Simulation summary

formula	space group	theory	Poisson's ratio σ	calculated density [g/cm3]	K [GPa]
RhPd3In4	P4/mmm, tetragonal	r²SCAN	0.41	10.6	142